Cs2Ge2Ir8MgSc5 (I4/mmm)
functional: r2SCAN+rVV10
density: 10.22 g/cm³
cohesive energy: 5.88 eV/atom
states at Fermi level: 0.439 per eV per atom